Simulation summary

With DFT (PBEsol), we obtain for Rb2KCu3Bi2 in R-3m a C13 of 11.17 GPa, a C33 of 37.80 GPa, a C44 of 9.59 GPa, a median optical excitation energy of 2.624 eV, a Voigt-Reuss-Hill Poisson ratio ν_VRH of 0.331 and a longitudinal wave velocity of the polycrystalline aggregate of 2.255 km/s.

Calculations on Mo3S5Se in P3m1 with GFN1-xTB (tight binding) (remark: doubtful: it relaxed to a cell whose proportions differ from the given one's by over 8%) yield a C13 of 11.51 GPa, a C33 of 74.48 GPa, a C44 of 9.31 GPa and a Voigt-Reuss-Hill Poisson ratio ν_VRH of 0.281.